Simulation summary

With r2SCAN, we obtain for ordered Ba₀.₇₅Ca₀.₂₅O in Amm2 a unit cell volume (16 atoms) of 321.1 Å³.

With LAK, we obtain for ZrN in P6₃/mmc a unit cell volume (Z = 2) of 49.58 Å³.